At the r²SCAN+rVV10 level, AuRuBa₂N in P4/mmm, No. 123 shows a real permittivity ε′ at 633 nm of -3.0 and an ε″(633 nm) of 10. According to DFT-r2SCAN, Ga₃CuPt₄Ca₂ in P4̄m2, No. 115 has a real permittivity ε′ at 633 nm of -7.6 and an ε″(633 nm) of 17. According to DFT-r2SCAN, La2CoAgN in P4/mmm has a real permittivity ε′ at 633 nm of 0.81 and an ε″(633 nm) of 16. According to DFT-r2SCAN, RuNb₂ in P3̄m1, No. 164 has a real permittivity ε′ at 633 nm of -6.3 and an ε″(633 nm) of 45. At the DFT-r2SCAN level, BiAl₅Sr₅ in P6̄m2, No. 187 shows a real permittivity ε′ at 633 nm of -3.2 and an ε″(633 nm) of 19. At the DFT-r2SCAN level, In₃Cu₂Ca in Cmcm, No. 63 shows a real permittivity ε′ at 633 nm of -7.0 and an ε″(633 nm) of 37. At the DFT-r2SCAN level, Ni₄Mg₈Ca in I4/mmm, No. 139 shows a real permittivity ε′ at 633 nm of -3.3 and an ε″(633 nm) of 17. According to r²SCAN+rVV10, FeLaB in P4/nmm, No. 129 has a real permittivity ε′ at 633 nm of -2.7 and an ε″(633 nm) of 17.